Calculated properties

Within DFT (r2SCAN), tetragonal TiTaWRh (space group No. 99) is found to have a states at the Fermi level of 0.57 per eV per atom.

Within r2SCAN+U, cubic Cs₂AgCeI₆ (space group No. 225) is found to have a mean Bader charge (Cs) of 0.88 e, a mean Bader charge (Ag) of 0.45 e, a mean Bader charge (Ce) of 1.83 e and a mean Bader charge (I) of -0.67 e.

anti-Ruddlesden-Popper Ca₄Sb₂O (space group No. 139) was studied in r2SCAN+rVV10, where its bulk modulus equals 55 GPa.

C12H12Cl2N2Pt (space group C2/c) was studied in hybrid DFT (HSE06), where its computed band gap equals 3.3 eV.

Within hybrid DFT (HSE06), monoclinic BiInS₂ (space group No. 11) is found to have a formation energy of -0.3 eV per atom.

Within r2SCAN+rVV10, rhombohedral K₃Tl₅Br₈ (space group No. 166) is found to have a highest phonon frequency of 152 cm-1, a highest longitudinal phonon frequency at gamma of 152 cm-1, a mean phonon frequency of 70 cm-1, a Debye temperature of the mean phonon frequency of 135 K, a widest phonon gap of 9 cm-1 and a zero point energy of 13.1 meV/atom.

cubic CaYZn₄ (space group No. 216) was studied in DFT (r2SCAN), where its lattice constant a equals 7.708 Å, its density equals 5.663 g/cm³ and its mean distance to the nearest neighbour equals 2.870 Å.

Within DFT (PBEsol), monoclinic MnAu₆Li (space group No. 12) is found to have a volume of 16 Å³ per atom.

N substituting for O (site 3 of 3) in V2O5 (space group P21/c) (5% N) was studied in rVV10, where its net spin moment of the cell equals 1 μB and its largest spin moment on one atom equals 0.534 μB.

orthorhombic C₁₅H₁₆N₄O₄ (space group No. 20) was studied in r2SCAN+rVV10, where its mean Bader basin volume (C) equals 9.9 Å³, its mean Bader basin volume (H) equals 5.0 Å³, its mean Bader basin volume (O) equals 17.3 Å³ and its mean Bader basin volume (N) equals 12.5 Å³.

Within SevenNet-l3i5 (machine-learned potential), Magnéli phase V₈O₁₅ (+2.25% uniaxial deformation along [010], cell otherwise fixed) is found to have an energy relative to the unstrained cell of 5.518 meV/atom and a uniaxial stress, positive in tension of 4.758 GPa.

Within r2SCAN+rVV10, monoclinic In₇Sn₂Bi₃ (space group No. 10) is found to have a permittivity at 633 nm (ε1) of -35 and a permittivity at 633 nm (ε2) of 28.

Within DFT (r2SCAN), trigonal Zn₂Ga₄Al₃ (space group No. 156) is found to have a resistivity times mean free path along worst axis of 7.10 ×10⁻¹⁶ Ω m².

Within DFT (r2SCAN), orthorhombic YIrH₅ (space group No. 71) is found to have a permittivity at 633 nm (ε1) of 3.8 and a permittivity at 633 nm (ε2) of 1.5.

orthorhombic CaAlB₁₄ (space group No. 74) was studied in DFT (r2SCAN), where its unscreened plasma energy of free electrons equals 2.62 eV, its least unscreened plasma energy over polarisations equals 2.12 eV, its lowest plasmon equals 0.92 eV, its width of clear window above plasmon equals 0.00 eV, its sunlight absorbed by an opaque piece equals 70 % and its daylight through a 10 nm film equals 74 %.

tetragonal Sc₃HfNi₄ (space group No. 139) was studied in DFT (r2SCAN), where its shear modulus equals 51.4 GPa, its Young's modulus equals 136 GPa, its Poisson ratio equals 0.32, its density equals 7.26 g/cm³, its hydrostatic bulk modulus equals 126 GPa and its universal anisotropy index equals 0.00.

cubic YAu₃ (space group No. 225) was studied in DFT (r2SCAN), where its absorption of a small sphere in water (400 to 700 nm) equals 39 μm²/μm³ and its absorption of a small sphere in water (700 to 1350 nm) equals 2.1 μm²/μm³.

Within r2SCAN+rVV10, monoclinic AgCd₂GaSe₂S₂ (space group No. 6) is found to have a nearest neighbours (Ga–Se) of 2.37 Å, a nearest neighbours (Cd–S) of 2.43 Å, a nearest neighbours (Ag–S) of 2.45 Å and a nearest neighbours (Ga–S) of 2.45 Å.

The (101) facet of orthorhombic TiCuSi (space group No. 62) was studied in DFT (r2SCAN), where its work function equals 3.9 eV.

Within DFT (r2SCAN), orthorhombic Ti₂V₃CrB₂C₄ (space group No. 59) is found to have a magnetic moment of 0.0 μB per atom.

trigonal Rb₂LiCrI₆ (space group No. 164) ((0001) biaxial strain, ε = -0.75%) was studied in DFT (PBEsol), where its magnetic moment equals 0.3 μB per atom.

HfZrInAl (space group P4mm) was studied in DFT (PBEsol), where its lowest optical phonon at the zone centre (negative if imaginary) equals 91.19 cm⁻¹, its resistivity from phonons at 300 K (in the basal plane) equals 16.69 μΩ cm, its resistivity from phonons at 300 K (along c) equals 67.47 μΩ cm, its electron-phonon coupling constant λ equals 0.467 and its electrons' mean free path at 300 K equals 5.636 nm.

trigonal Nb₂CTeS (space group No. 156) was studied in r2SCAN+rVV10, where its volume equals 18 Å³ per atom.

Sc2RhSn (space group P4/mmm) was studied in DFT (r2SCAN), where its resistivity times mean free path along worst axis equals 16.9 ×10⁻¹⁶ Ω m².